{"compound": "MnZrTe₄", "space_group": "P2/m", "method": "r2SCAN+SOC", "orbital moment μL of Mn for b-axis magnetisation [Bohr magnetons]": 0.061}